DFT results

Crystal	Space group	Theory	Remark	Result
a-Ni54Ta40P6 (at.%)	-	r2SCAN	a learned potential made the glass; some cells are partly ordered	vibrational entropy at 300 K 4.08 k_B per atom; zero-point energy 32.0 meV/atom
ScZrFeSi2	C2/m, monoclinic	r2SCAN	-	energy above hull 10 meV/atom; cohesive energy 5.50 eV/atom; states at Fermi level 0.42 per eV per atom; unenhanced Sommerfeld coefficient 4.95 mJ/(mol K²); density 5.06 g/cm³
Ba2CuScO4	P4/mmm, tetragonal	r2SCAN, harmonic	-	ratio of the lowest phonon gap's upper edge to its lower (1 if there is no gap) by r2SCAN 1.07; zero-point energy by r2SCAN 48.9 meV per atom; vibrational entropy at 298 K by r2SCAN 220.0 J/(mol K)
Y6PdZn5	Immm	r2SCAN	-	energy above hull 2 meV/atom; cohesive energy 3.49 eV/atom; states at Fermi level 0.70 per eV per atom; unenhanced Sommerfeld coefficient 19.9 mJ/(mol K²); density 5.98 g/cm³
Sr4Ag3Au5	Pm, monoclinic	r2SCAN	-	energy above hull 0.0 meV/atom; cohesive energy 3.37 eV/atom; states at Fermi level 0.30 per eV per atom; unenhanced Sommerfeld coefficient 8.4 mJ/(mol K²); density 9.24 g/cm³; formation energy with spin-orbit coupling -0.626 eV/atom
Sc2Fe5AlB2	P4/mbm, tetragonal	r2SCAN	-	energy above hull 159 meV/atom; cohesive energy 4.97 eV/atom; states at Fermi level 0.48 per eV per atom; unenhanced Sommerfeld coefficient 11.2 mJ/(mol K²); density 5.81 g/cm³
WPt2Ni	I4/mmm, tetragonal	PBEsol+DMFT	-	electronic heat capacity coefficient γ 6.604 mJ/(mol K²)
Nb2VSe4	C2/m	r2SCAN	-	energy above hull 16 meV/atom; cohesive energy 5.00 eV/atom; states at Fermi level 0.31 per eV per atom; unenhanced Sommerfeld coefficient 5.11 mJ/(mol K²); density 6.59 g/cm³